Calculated properties

We ran HSE on Ta3AsP2 [P-6m2] and found that its formation energy per atom is -0.98 eV/atom.
We ran r²SCAN on BaPtCuAl [R3m] and found that its formation energy per atom is -0.66 eV/atom.